DFT results

Fe2Ti3W(PO4)6 in #1 by r2SCAN+U -> mh* (20° from c) 37 m0
Rb2Pd(NO2)2Cl2 in #64 by r2SCAN meta-GGA -> hole effective mass along the c axis 2.4 m0, hole effective mass along the b axis 2.4 m0, hole effective mass along [100] 12 m0